DFT results

Formula & Space group & Functional & Result \\
\hline
AlMnTa$_{6}$ & Pm$\bar{3}$ & DFT (r2SCAN) & unscreened Drude ħω_p 3.17 eV; lowest-energy plasmon 20.54 eV; localized surface plasmon resonance quality factor −ε$_{1}$/ε$_{2}$ at 633 nm 0.23; solar absorptance of an opaque sample 35 %; daylight transmittance of a 10 nm film 16 %; absorptive part ε$_{2}$ of the interband dielectric function averaged from 800 to 2500 nm 63 \\
Pt4Cu5Al & P-1 & DFT (r2SCAN) & unscreened Drude ħω_p 5.82 eV; unscreened plasma energy (minimum over polarisation directions) 5.32 eV; localized surface plasmon resonance quality factor −ε$_{1}$/ε$_{2}$ at 633 nm 0.24; solar absorptance of an opaque sample 35 %; daylight transmittance of a 10 nm film 23 %; width of the energy range where the principal components of Re ε differ in sign 0.00 eV \\
La2Ni3CuSb4 & P-4m2 & DFT (r2SCAN) & unscreened Drude ħω_p 3.30 eV; unscreened plasma energy (minimum over polarisation directions) 2.88 eV; lowest-energy plasmon 14.68 eV; solar absorptance of an opaque sample 47 %; daylight transmittance of a 10 nm film 27 %; width of the energy range where the principal components of Re ε differ in sign 0.00 eV \\
GaIrSr & P$\bar{6}$m2 & DFT (r2SCAN) & unscreened Drude ħω_p 4.48 eV; unscreened plasma energy (minimum over polarisation directions) 2.97 eV; lowest-energy plasmon 6.47 eV; localized surface plasmon resonance quality factor −ε$_{1}$/ε$_{2}$ at 633 nm 0.01; solar absorptance of an opaque sample 46 %; daylight transmittance of a 10 nm film 23 % \\
In$_{4}$Mg$_{3}$Zr & I4/mmm & DFT (r2SCAN) & unscreened Drude ħω_p 4.66 eV; unscreened plasma energy (minimum over polarisation directions) 4.56 eV; lowest-energy plasmon 12.40 eV; localized surface plasmon resonance quality factor −ε$_{1}$/ε$_{2}$ at 633 nm 0.03; solar absorptance of an opaque sample 34 %; daylight transmittance of a 10 nm film 12 % \\
PoSe$_{5}$Tl$_{4}$ & I4/m & r2SCAN+rVV10 & unscreened Drude ħω_p 3.77 eV; unscreened plasma energy (minimum over polarisation directions) 2.88 eV; lowest-energy plasmon 13.96 eV; localized surface plasmon resonance quality factor −ε$_{1}$/ε$_{2}$ at 633 nm 0.10; solar absorptance of an opaque sample 41 %; daylight transmittance of a 10 nm film 22 % \\
IrLa$_{2}$Pt & Amm2 & DFT (r2SCAN) & unscreened Drude ħω_p 4.66 eV; unscreened plasma energy (minimum over polarisation directions) 4.14 eV; lowest-energy plasmon 11.07 eV; solar absorptance of an opaque sample 45 %; daylight transmittance of a 10 nm film 19 %; width of the energy range where the principal components of Re ε differ in sign 0.00 eV \\
Pd$_{5}$PtZn$_{4}$ & P4/mmm & DFT (r2SCAN) & unscreened Drude ħω_p 6.13 eV; localized surface plasmon resonance quality factor −ε$_{1}$/ε$_{2}$ at 633 nm 0.56; solar absorptance of an opaque sample 32 %; daylight transmittance of a 10 nm film 31 %; width of the energy range where the principal components of Re ε differ in sign 0.00 eV; absorptive part ε$_{2}$ of the interband dielectric function averaged from 800 to 2500 nm 34 \\
HfInNb$_{4}$ & Cmmm & DFT (r2SCAN) & unscreened Drude ħω_p 3.73 eV; unscreened plasma energy (minimum over polarisation directions) 3.49 eV; lowest-energy plasmon 18.93 eV; localized surface plasmon resonance quality factor −ε$_{1}$/ε$_{2}$ at 633 nm 0.18; solar absorptance of an opaque sample 38 %; daylight transmittance of a 10 nm film 21 % \\
LaCu3Ru4O12 & Im-3 & DFT (r2SCAN) & unscreened Drude ħω_p 2.03 eV; solar absorptance of an opaque sample 65 %; daylight transmittance of a 10 nm film 58 %; absorptive part ε$_{2}$ of the interband dielectric function averaged from 800 to 2500 nm 9.7 \\
S$_{8}$Sb$_{3}$Ta & R$\bar{3}$m & r2SCAN+rVV10 & unscreened Drude ħω_p 2.94 eV; unscreened plasma energy (minimum over polarisation directions) 0.74 eV; lowest-energy plasmon 19.54 eV; solar absorptance of an opaque sample 65 %; daylight transmittance of a 10 nm film 66 %; width of the energy range where the principal components of Re ε differ in sign 0.30 eV \\
Sc2Zn7 & Cmcm & DFT (r2SCAN) & unscreened Drude ħω_p 3.09 eV; unscreened plasma energy (minimum over polarisation directions) 2.97 eV; lowest-energy plasmon 13.10 eV; localized surface plasmon resonance quality factor −ε$_{1}$/ε$_{2}$ at 633 nm 0.20; solar absorptance of an opaque sample 37 %; daylight transmittance of a 10 nm film 18 % \\
BaHf$_{3}$N$_{4}$ & P6$_{3}$/mmc & DFT (r2SCAN) & unscreened Drude ħω_p 5.08 eV; unscreened plasma energy (minimum over polarisation directions) 4.28 eV; lowest-energy plasmon 2.30 eV; energy width of the transparent range above the plasmon 0.34 eV; localized surface plasmon resonance quality factor −ε$_{1}$/ε$_{2}$ at 633 nm 2.0; solar absorptance of an opaque sample 41 % \\
Au$_{3}$In$_{4}$ & C2/m & DFT (r2SCAN) & unscreened Drude ħω_p 7.01 eV; unscreened plasma energy (minimum over polarisation directions) 5.86 eV; lowest-energy plasmon 9.70 eV; localized surface plasmon resonance quality factor −ε$_{1}$/ε$_{2}$ at 633 nm 0.44; solar absorptance of an opaque sample 24 %; daylight transmittance of a 10 nm film 15 % \\
Al$_{8}$Pd$_{3}$Y$_{3}$ & Immm & DFT (r2SCAN) & unscreened Drude ħω_p 3.14 eV; unscreened plasma energy (minimum over polarisation directions) 2.74 eV; lowest-energy plasmon 14.44 eV; localized surface plasmon resonance quality factor −ε$_{1}$/ε$_{2}$ at 633 nm 0.24; solar absorptance of an opaque sample 41 %; daylight transmittance of a 10 nm film 24 % \\
Ag$_{2}$Ba$_{2}$Rh & C2/m & DFT (r2SCAN) & unscreened Drude ħω_p 2.68 eV; unscreened plasma energy (minimum over polarisation directions) 2.29 eV; lowest-energy plasmon 8.27 eV; solar absorptance of an opaque sample 50 %; daylight transmittance of a 10 nm film 33 %; width of the energy range where the principal components of Re ε differ in sign 0.00 eV \\